Calculated properties

## glassy La40O60, O self-interstitial, site-averaged, EF at the VBM, chemical potential referenced to molecular O2
r2SCAN meta-GGA results
remark: the same calculation in HSE06 failed its lab check; a learned potential made the glass
formation energy in charge state +1: -0.48 eV
formation energy in charge state 0: -0.25 eV
formation energy in charge state -1: 0.78 eV
formation energy in charge state -2: 1.22 eV